Simulation summary

Compound & Space group & Case & Functional & Result \\
\hline
K3Nd(C2O4)3·3H2O & P-1 & - & r2SCAN+rVV10 & elastic constant (C45) 1.0 GPa; elastic constant (C46) 3.3 GPa; elastic constant (C56) 3.8 GPa \\
interface of In$_{0.375}$Al$_{0.0625}$Ga$_{0.5625}$As$_{0.3125}$P$_{0.6875}$ with AlAs (substrate: In$_{0.375}$Al$_{0.0625}$Ga$_{0.5625}$As$_{0.3125}$P$_{0.6875}$(110)) & - & - & HSE06 + spin-orbit coupling & electron barrier from the first layer into the second 0.0322 eV; hole barrier from the first layer into the second 0.262 eV; theoretical first layer's gap 1.70 eV; theoretical second layer's gap 1.99 eV \\
orthorhombic TiCa$_2$O$_4$ & Pnma, orthorhombic & substitutional chlorine impurity at the oxygen site, 8d: 0.16, 0.54, 0.28 & r2SCAN with HSE06 band edges & transition level above valence band (+1/0) 4.39 eV; transition level below conduction band (+1/0) 1.44 eV; transition level above valence band (0/-1) 5.37 eV; transition level below conduction band (0/-1) 0.46 eV \\
trigonal MoZr$_4$Ge$_3$ (0001) & P$\bar{3}$1m, trigonal & - & r²SCAN & surface energy 1.88 J/m2 \\
tetragonal In$_3$La$_2$ & P4/mbm, tetragonal & - & r²SCAN & colour CIELAB (L*) 79; colour CIELAB (a*) 2; colour CIELAB (b*) 1; colour CIELAB (C*) 2 \\
Ca2Ni2Au & Immm & - & r²SCAN & states at the Fermi level 0.45 per eV per atom \\
CmAtO5 & C2/c & - & r²SCAN & mean Bader charge (Cm) 2.33 e; mean Bader charge (At) 3.27 e; mean Bader charge (O) -1.12 e \\
ZrTeSe4 & P2/m & - & r2SCAN+rVV10 & elastic constant (C46) -5.4 GPa \\
Ba2AuSi3 & Fmmm & - & r²SCAN & shear modulus 44.3 GPa; Young's modulus 108 GPa; Poisson ratio 0.21; density 5.87 g/cm³; hydrostatic bulk modulus 61.7 GPa; universal anisotropy index 0.29 \\
potassium hexafluorobismuthate (KBiF6) & P4_2/mcm, tetragonal & - & r²SCAN & field gradient Vzz (K) 0.61 ×10²¹ V/m²; field gradient's asymmetry (K) 0.00; quadrupole coupling size (K) 0.886 MHz; highest NQR line (K) 0.443 MHz; field gradient Vzz (Bi) -4.59 ×10²¹ V/m²; field gradient's asymmetry (Bi) 0.04 \\
orthorhombic Al$_3$RhIr$_2$ & Cmmm, orthorhombic & +2% (001) biaxial strain & HSE06 & density of states within about 0.2 eV of the Fermi level 0.228 states/eV per atom; energy relative to the unstrained cell 14.67 meV/atom; mean in-plane stress, positive in tension 8.623 GPa \\
trigonal RhLiS$_2$ & P$\bar{3}$m1, trigonal & +3% shear deformation between [0001] and [1$\bar{1}$00] & PBEsol & theoretical smallest direct gap 0.981 eV \\